{"formula": "BaYb2NiO5", "sg": "Immm", "xc": "PBEsol", "remark": "doubtful: the pseudopotential, basis or grid may have caused an error", "conventional cell volume (18 atoms) [Å³]": 229.0}
{"formula": "ZrSnO4", "sg": "Cmmm", "xc": "r2SCAN", "conventional cell volume (12 atoms) [Å³]": 150.0, "volume per atom [Å³]": 12.50}
{"formula": "InScAl2O6", "sg": "Cm", "xc": "PBEsol", "conventional cell volume [Å³]": 229.9, "number of atoms in the cell": 20, "volume per atom [Å³]": 11.49}
{"formula": "rubidium fluoride (RbF)", "sg": "F-43m", "xc": "PBE", "conventional cell volume (Z = 4) [Å³]": 248.5}
{"formula": "LiSrP", "sg": "P-6m2", "xc": "HSE06", "conventional cell volume [Å³]": 66.96, "number of formula units Z": 1}
{"formula": "Hf2RuN3", "sg": "Immm", "xc": "SG4", "conventional cell volume [Å³]": 129.5, "number of atoms in the cell": 12}
{"formula": "Cs4PbF6", "sg": "R-3c", "xc": "r2SCAN", "conventional cell volume (hexagonal axes) [Å³]": 1647, "number of formula units Z": 6, "volume per atom [Å³]": 24.95}
{"formula": "Ti5In", "sg": "P2/m", "xc": "PBEsol", "conventional cell volume (Z = 1) [Å³]": 103.6}
{"formula": "W2IrPt", "sg": "I4/mmm", "xc": "MACE-MPA-0 (machine-learned potential)", "conventional cell volume [Å³]": 121.9, "number of formula units Z": 2, "volume per atom [Å³]": 15.24}
{"formula": "BaEuGe4P4", "sg": "P42mc", "xc": "PBE+U", "conventional cell volume [Å³]": 489.2, "number of formula units Z": 2, "volume per atom [Å³]": 24.46}
{"formula": "Pt3RuNi4", "sg": "Pmm2", "xc": "HSE06", "remark": "doubtful", "conventional cell volume [Å³]": 106.5, "number of atoms in the cell": 8}
{"formula": "VRh", "sg": "Cmmm", "xc": "PBEsol", "conventional cell volume (8 atoms) [Å³]": 105.3}
{"formula": "α-mercury sulfide", "xc": "r2SCAN+D3(BJ)", "conventional cell volume (Z = 3) [Å³]": 144.4, "volume per atom [Å³]": 24.07}
{"formula": "TmRhTe", "sg": "F-43m", "xc": "r2SCAN+rVV10", "conventional cell volume (12 atoms) [Å³]": 262.1}
{"formula": "Ba2CuWSe6", "sg": "I4/m", "xc": "PBEsol", "conventional cell volume [Å³]": 500.7, "number of formula units Z": 2}
{"formula": "Tl2CeP2S7", "sg": "P21/c", "xc": "revPBE+D3", "remark": "D3 may have made this false; it relaxed far from the starting structure", "conventional cell volume (Z = 4) [Å³]": 1231, "volume per atom [Å³]": 25.64}